Calculated properties

ThCu5In (Pnma, orthorhombic) / r2SCAN meta-GGA / unit cell volume: 441.8 Å³ / number of atoms in the cell: 28
Ge2Te3 (C2/m) / r2SCAN meta-GGA / volume of the conventional unit cell (20 atoms): 764.4 Å³
NbSeS (P-3m1, trigonal) / r2SCAN+D4 / unit cell volume (6 atoms): 127.4 Å³ / volume per atom: 21.24 Å³
TaNb2WS8 (Imm2, orthorhombic) / GFN1-xTB (tight binding) (remark: doubtful: it relaxed to a cell whose proportions differ from the given one's by over 8%) / unit cell volume: 380.9 Å³ / number of atoms in the cell: 24
ordered Ta1.5Nb1.5Pb (R32, rhombohedral) / PET-OMAD-S (machine-learned potential) / volume of the unit cell (hexagonal axes, 24 atoms): 448.5 Å³ / volume per atom: 18.69 Å³
TlGd2CuS4 (Cmcm) / r2SCAN meta-GGA / unit-cell volume (Z = 4): 752.6 Å³ / volume per atom: 23.52 Å³
AlTi (P6_3/mmc, hexagonal) / vdW-DF-cx / cell volume: 66.41 Å³ / number of formula units Z: 2 / volume per atom: 16.60 Å³
TiRh3 (Pm-3m, cubic) / r2SCAN+D3 / conventional cell volume: 54.96 Å³ / number of atoms in the cell: 4